Calculated properties

[r2SCAN with HSE06 band edges] MoSi2/Si(001) interface, with interfacial As (remark: this method failed its lab check): electron barrier height = 0.47 eV, hole barrier height = 0.65 eV